Formula; Space group; Functional; Result
Zr4InGeC2; #187; DFT-r2SCAN; "energy above hull (E_hull) 42 meV atom⁻¹; E_coh per atom 6.40 eV/atom; density of states at the Fermi level 0.35 per eV per atom; band-structure Sommerfeld coefficient γ_band 6.64 mJ/(mol K²); crystal density 6.84 g/cm3"
Zr8MnGa2; #71; DFT-r2SCAN; "energy above hull (E_hull) 143 meV atom⁻¹; E_coh per atom 5.12 eV/atom; density of states at the Fermi level 0.69 per eV per atom; band-structure Sommerfeld coefficient γ_band 18.0 mJ/(mol K²); crystal density 6.82 g/cm3"
Ca4Pd2Au3; #164; DFT-r2SCAN; "energy above hull (E_hull) 113 meV atom⁻¹; E_coh per atom 3.67 eV/atom; density of states at the Fermi level 0.36 per eV per atom; band-structure Sommerfeld coefficient γ_band 7.56 mJ/(mol K²); crystal density 8.08 g/cm3; heat of formation with spin-orbit effects included -0.693 eV/atom"
Mg3Pd2Au; P4/mmm; DFT-r2SCAN; "energy above hull (E_hull) 5 meV atom⁻¹; E_coh per atom 3.47 eV/atom; density of states at the Fermi level 0.33 per eV per atom; band-structure Sommerfeld coefficient γ_band 4.68 mJ/(mol K²); crystal density 8.19 g/cm3; heat of formation with spin-orbit effects included -0.680 eV/atom"
RuPd4; #87; DFT-r2SCAN; "energy above hull (E_hull) 114 meV atom⁻¹; E_coh per atom 4.43 eV/atom; density of states at the Fermi level 1.04 per eV per atom; band-structure Sommerfeld coefficient γ_band 12.25 mJ/(mol K²); crystal density 11.78 g/cm3"
Ca2Ir3AgGe4; P-4m2; DFT-r2SCAN; "energy above hull (E_hull) 100 meV atom⁻¹; E_coh per atom 4.93 eV/atom; density of states at the Fermi level 0.54 per eV per atom; band-structure Sommerfeld coefficient γ_band 12.8 mJ/(mol K²); crystal density 9.44 g/cm3; heat of formation with spin-orbit effects included -0.529 eV/atom"
Ta4SiC2As; #187; DFT-r2SCAN; "energy above hull (E_hull) 49 meV atom⁻¹; E_coh per atom 7.44 eV/atom; density of states at the Fermi level 0.23 per eV per atom; band-structure Sommerfeld coefficient γ_band 4.32 mJ/(mol K²); crystal density 12.64 g/cm3; heat of formation with spin-orbit effects included -0.611 eV/atom"
Y6CN2; #12; r²SCAN+rVV10; "energy above hull (E_hull) 40 meV atom⁻¹; E_coh per atom 5.83 eV/atom; density of states at the Fermi level 0.47 per eV per atom; band-structure Sommerfeld coefficient γ_band 10.08 mJ/(mol K²); crystal density 4.89 g/cm3"
Fe3Zn22; #12; DFT-r2SCAN; "energy above hull (E_hull) 11 meV atom⁻¹; E_coh per atom 1.86 eV/atom; density of states at the Fermi level 0.26 per eV per atom; band-structure Sommerfeld coefficient γ_band 15.2 mJ/(mol K²); crystal density 7.63 g/cm3"
CsEuAg2Te4; #99; r²SCAN+rVV10; "energy above hull (E_hull) 0.0 meV atom⁻¹; E_coh per atom 3.29 eV/atom; density of states at the Fermi level 0.41 per eV per atom; band-structure Sommerfeld coefficient γ_band 7.68 mJ/(mol K²); crystal density 6.76 g/cm3; heat of formation with spin-orbit effects included -0.846 eV/atom"
Pt6In2B; #225; DFT-r2SCAN; "energy above hull (E_hull) 0.0 meV atom⁻¹; E_coh per atom 5.47 eV/atom; density of states at the Fermi level 0.50 per eV per atom; band-structure Sommerfeld coefficient γ_band 10.53 mJ/(mol K²); crystal density 16.83 g/cm3; heat of formation with spin-orbit effects included -0.423 eV/atom"
Fe3NiPt12; #123; DFT-r2SCAN; "energy above hull (E_hull) 11 meV atom⁻¹; E_coh per atom 5.67 eV/atom; density of states at the Fermi level 0.69 per eV per atom; band-structure Sommerfeld coefficient γ_band 25.9 mJ/(mol K²); crystal density 18.26 g/cm3; heat of formation with spin-orbit effects included -0.229 eV/atom"
CuSeF; Pmn21; DFT-r2SCAN; "energy above hull (E_hull) 145 meV atom⁻¹; E_coh per atom 3.27 eV/atom; density of states at the Fermi level 0.30 per eV per atom; band-structure Sommerfeld coefficient γ_band 2.10 mJ/(mol K²); crystal density 5.91 g/cm3"
Pt7ZnGe2; #139; DFT-r2SCAN; "energy above hull (E_hull) 7 meV atom⁻¹; E_coh per atom 5.30 eV/atom; density of states at the Fermi level 0.47 per eV per atom; band-structure Sommerfeld coefficient γ_band 11.1 mJ/(mol K²); crystal density 16.49 g/cm3; heat of formation with spin-orbit effects included -0.358 eV/atom"
Fr2TlF4; #139; DFT-r2SCAN; "energy above hull (E_hull) 64 meV atom⁻¹; density of states at the Fermi level 0.16 per eV per atom; band-structure Sommerfeld coefficient γ_band 2.73 mJ/(mol K²); crystal density 7.11 g/cm3; heat of formation with spin-orbit effects included -2.434 eV/atom"
Nb3Ru2Au; #123; DFT-r2SCAN; "energy above hull (E_hull) 63 meV atom⁻¹; E_coh per atom 6.09 eV/atom; density of states at the Fermi level 0.77 per eV per atom; band-structure Sommerfeld coefficient γ_band 10.86 mJ/(mol K²); crystal density 11.37 g/cm3; heat of formation with spin-orbit effects included -0.217 eV/atom"
MgZr2TaN4; #10; DFT-r2SCAN; "energy above hull (E_hull) 93 meV atom⁻¹; E_coh per atom 6.61 eV/atom; density of states at the Fermi level 0.26 per eV per atom; band-structure Sommerfeld coefficient γ_band 4.88 mJ/(mol K²); crystal density 8.24 g/cm3; heat of formation with spin-orbit effects included -1.581 eV/atom"
CaCu2Sb2; #139; DFT-r2SCAN; "energy above hull (E_hull) 103 meV atom⁻¹; E_coh per atom 3.36 eV/atom; density of states at the Fermi level 0.42 per eV per atom; band-structure Sommerfeld coefficient γ_band 5.00 mJ/(mol K²); crystal density 6.20 g/cm3; heat of formation with spin-orbit effects included -0.371 eV/atom"
ScZr3C2S2; #156; DFT-r2SCAN; "energy above hull (E_hull) 21 meV atom⁻¹; E_coh per atom 6.82 eV/atom; density of states at the Fermi level 0.38 per eV per atom; band-structure Sommerfeld coefficient γ_band 7.20 mJ/(mol K²); crystal density 5.46 g/cm3"
Pd5CuZn4; P4/mmm; DFT-r2SCAN; "energy above hull (E_hull) 12 meV atom⁻¹; E_coh per atom 3.54 eV/atom; density of states at the Fermi level 0.27 per eV per atom; band-structure Sommerfeld coefficient γ_band 6.4 mJ/(mol K²); crystal density 10.35 g/cm3"
La2Mg3In4; #64; DFT-r2SCAN; "energy above hull (E_hull) 56 meV atom⁻¹; E_coh per atom 2.95 eV/atom; density of states at the Fermi level 0.53 per eV per atom; band-structure Sommerfeld coefficient γ_band 11.16 mJ/(mol K²); crystal density 5.64 g/cm3"
TaFeGa; #189; DFT-r2SCAN; "energy above hull (E_hull) 121 meV atom⁻¹; E_coh per atom 5.29 eV/atom; density of states at the Fermi level 0.42 per eV per atom; band-structure Sommerfeld coefficient γ_band 3.00 mJ/(mol K²); crystal density 11.93 g/cm3; heat of formation with spin-orbit effects included -0.138 eV/atom"
Ni12ZnB5; #71; DFT-r2SCAN; "energy above hull (E_hull) 41 meV atom⁻¹; E_coh per atom 5.14 eV/atom; density of states at the Fermi level 0.43 per eV per atom; band-structure Sommerfeld coefficient γ_band 18.4 mJ/(mol K²); crystal density 8.33 g/cm3"
ScTaRu; #139; DFT-r2SCAN; "energy above hull (E_hull) 78 meV atom⁻¹; E_coh per atom 6.49 eV/atom; density of states at the Fermi level 0.67 per eV per atom; band-structure Sommerfeld coefficient γ_band 4.71 mJ/(mol K²); crystal density 9.41 g/cm3; heat of formation with spin-orbit effects included -0.400 eV/atom"